Within r2SCAN+rVV10, the (11-20) surface of Ru5Ni3 (P-6m2) (5.3 Å film) is found to have a WF of 4.5 eV. Within r²SCAN, IrCoRbS3 (P21/m, monoclinic) is found to have an E_coh (SOC) of 4.16 eV per atom. Within HSE06 + spin-orbit coupling, Ag2SnTeS2 (Cmc21) is found to have an undoped Seebeck coefficient α at 600 K (scattering rate ∝ DOS) of -884 uV/K and an undoped Seebeck coefficient α at 900 K (scattering rate ∝ DOS) of -584 uV/K. ruarsite (RuAsS) (P21/c) was studied in HSE06 + spin-orbit coupling, where its carrier concentration n = p in the undoped material at 900 K equals 3.3e+16 cm^-3. Within r2SCAN+rVV10, Rb2PuSnTe4 (P2/m) is found to have a Sn 5s-band center vs. E_F (occupied states) of -5.99 eV, a tin 5p occupation number per atom of 1.9, a tellurium 5s occupation number per atom of 1.7, a Te 5s-band center vs. E_F (occupied states) of -10.47 eV, a tellurium 5p occupation number per atom of 4.6 and a Te 5p-band center vs. E_F (occupied states) of -1.92 eV. K2PdCl4(001) with a TiRe(100) overlayer was studied in r2SCAN+rVV10, where its minimum interfacial distance equals 2.42 Å and its interfacial dipole shift equals 2.09 eV. Free carriers (electrons) in SnF4 (I4/mmm, tetragonal) was studied in HSE06 + spin-orbit coupling, where its Seebeck coefficient (1e+18 cm⁻³ doping, 900 K) equals -563 uV/K, its Seebeck coefficient (1e+19 cm⁻³ doping, 900 K) equals -366 uV/K and its Seebeck coefficient (1e+20 cm⁻³ doping, 900 K) equals -180 uV/K. Within HSE06 + spin-orbit coupling, free carriers (electrons) in MgBi2F12 (P-1, triclinic) is found to have a Seebeck coefficient (1e+18 cm⁻³ doping, 600 K) of -578 uV/K, a Seebeck coefficient (1e+19 cm⁻³ doping, 600 K) of -380 uV/K, a Seebeck coefficient (1e+20 cm⁻³ doping, 600 K) of -193 uV/K and a Seebeck coefficient (1e+21 cm⁻³ doping, 600 K) of -55 uV/K. Within r²SCAN, ZrY4N5 (I4/m, tetragonal) is found to have a ρ_calc of 6.130 g/cm³, an average nearest-neighbor distance of 2.355 Å, a unit-cell parameter a of 7.621 Å, a cell parameter along the c axis of 4.822 Å and a Zr-site bond length averaged over the 6 nearest neighbours of 2.340 Å. Within r²SCAN, SnGaPdIrSr (P4/nmm, tetragonal) is found to have an interband ε_2 at 3 eV of 8.7 and an interband ε_2 at 5 eV of 5.1. LiIBr2 (P63/mmc) (-1% uniaxial strain along [1-100]) was studied in GGA-PBEsol (remark: without LO-TO splitting), where its highest-frequency Γ mode without LO–TO splitting equals 260 cm⁻¹. the Ta(110)–monolayer ZrSe2 interface was studied in r2SCAN+rVV10 (remark: the sheet didn't stay whole), where its work of adhesion W_adh for rigid separation equals 2.69 J m-2, its interlayer distance equals 2.15 Å, its WF of the contact equals 4.92 eV and its sheet-induced vacuum level shift equals -0.206 eV. Within r²SCAN, PtCuAu3 (C2/c) is found to have an interband ε_2 at 3 eV of 9.6 and an interband ε_2 at 5 eV of 5.1. Ir4RhCr3 (I4/mmm, tetragonal) was studied in r2SCAN + spin-orbit coupling, where its MAE/V equals -11.0 MJ/m³ and its MAE equals -2.5 meV per magnetic atom. Ta3Sr2RbO10 (P4/mmm, tetragonal) was studied in HSE, where its calculated electronic band gap equals 3.5 eV. Nb4FeP (P4/mcc) was studied in r²SCAN, where its single-crystal elastic constant C11 equals 309 GPa, its single-crystal elastic constant C12 equals 139 GPa, its single-crystal elastic constant C13 equals 133 GPa, its single-crystal elastic constant C33 equals 316 GPa, its single-crystal elastic constant C44 equals 93.2 GPa and its single-crystal elastic constant C66 equals 103 GPa. Within r2SCAN+rVV10, LiSeH·H2O (C2/m, monoclinic) is found to have an average volume per atom of 13 Å3/atom. InZn4Pt3Ca2 (P-4m2, tetragonal) was studied in r²SCAN, where its single-crystal elastic constant C11 equals 110 GPa, its single-crystal elastic constant C12 equals 79.8 GPa, its single-crystal elastic constant C13 equals 81.1 GPa, its single-crystal elastic constant C33 equals 149 GPa, its single-crystal elastic constant C44 equals 29.5 GPa and its single-crystal elastic constant C66 equals 31.4 GPa. GaV3C2 (P63/mmc, hexagonal) was studied in r²SCAN, where its optical dielectric constant (real part, 633 nm) equals 2.6 and its ε″(633 nm) equals 18. Within GW (G₀W₀@r2SCAN), HfSi5N8 (I-4, tetragonal) is found to have a calculated E_g (direct) of 4.951 eV. Mg2SbO2(AsO4) (Cmcm) was studied in r²SCAN, where its average volume per atom equals 13 Å3/atom. Al2Ca5P6 (Pbam, orthorhombic) was studied in r²SCAN, where its V_zz(Al) equals 2.48 ×10²¹ V/m², its EFG asymmetry (Al) equals 0.10, its Al quadrupolar coupling constant C_Q (absolute value) equals 8.80 MHz and its highest-frequency Al NQR line equals 2.63 MHz. A substitutional Ge impurity at the P site (Ge(P)) in SnCu4P10 (R3m, rhombohedral) (site 9b at 0.17 0.83 0.33, in the growth that favours it most) was studied in r2SCAN with HSE06 band edges, where its defect formation energy of the 0 charge state for E_F at the valence band edge equals 1.15 eV and its defect formation energy of the -1 charge state for E_F at the valence band edge equals 1.34 eV. Within r2SCAN+U, BaFe2Se4O12 (P2/c, monoclinic) is found to have an average on-site IFC (Ba) of 71 N/m, an average on-site IFC (Fe) of 235 N/m, an average on-site IFC (Se) of 537 N/m and an average on-site IFC (O) of 226 N/m.